Simulation summary

crystal & functional & theoretical band gap of the bottom layer [eV] & theoretical band gap of the top layer [eV] \\
\hline
1L-MgI$_2$/1L-GeH & HSE06 with r2SCAN's spin-orbit shift & 1.95 & 4.25 \\